Simulation summary

formula & space group & functional & result \\
\hline
GaAlSb$_{2}$ & P3m1, No. 156 & r²SCAN & conventional cell volume 116.6 Å³; number of formula units Z 1; volume per atom 29.16 Å³ \\
LaYS3 & Cmcm & r²SCAN & unit cell volume (Z = 4) 491.3 Å³; volume per atom 24.56 Å³ \\
LuSe & P6$_{3}$/mmc, No. 194 & LDA & unit cell volume 84.72 Å³; number of formula units Z 2; volume per atom 21.18 Å³ \\
Mg$_{2}$HfSnO$_{6}$ & R3, No. 146 & GGA-PBE & volume of the unit cell (hexagonal axes) 348.6 Å³; number of atoms in the cell 30; volume per atom 11.62 Å³ \\
L12 AlPt$_{3}$ & - & optB88-vdW & volume of the unit cell (Z = 1) 60.89 Å³ \\
Na2Mg(SO4)2·4H2O & P21/c & r²SCAN+rVV10 & unit cell volume 478.5 Å³; number of formula units Z 2 \\
Cs$_{4}$CmO$_{4}$ & C2/m, No. 12 & r²SCAN+rVV10 & conventional cell volume 429.1 Å³; number of atoms in the cell 18 \\
NiAgZn$_{5}$ & P4/mmm, No. 123 & r²SCAN & cell volume 102.9 Å³; number of atoms in the cell 7; volume per atom 14.70 Å³ \\
NiAl$_{3}$ & P-1, No. 2 & LDA & unit-cell volume 53.21 Å³; number of formula units Z 1 \\
NiPb$_{3}$P$_{4}$ & I-42m, No. 121 & GGA-PBE & volume of the unit cell (Z = 2) 418.2 Å³ \\
LaTeO4F & C2/m & r²SCAN+D3(BJ)-ATM & cell volume V 515.1 Å³; number of formula units Z 4; volume per atom 18.40 Å³ \\
BeZnS$_{2}$ & Cm, No. 8 & r²SCAN & volume of the conventional unit cell (16 atoms) 269.5 Å³ \\